Simulation summary

CuO [P42/mmc], temperature: 300 | Boltzmann equation in r2SCAN+U | r2SCAN+U BTE mode-averaged phonon linewidth normalized by frequency at room temperature: 0.79 % | coherence fraction κ_C/κ_L at room temperature (r2SCAN+U, BTE): 0.62 %
In3VO6 [Ia-3, no. 206], temperature: 300 | Boltzmann equation in r2SCAN+U | r2SCAN+U BTE mode-averaged phonon linewidth normalized by frequency at room temperature: 4.84 % | coherence fraction κ_C/κ_L at room temperature (r2SCAN+U, BTE): 44.44 %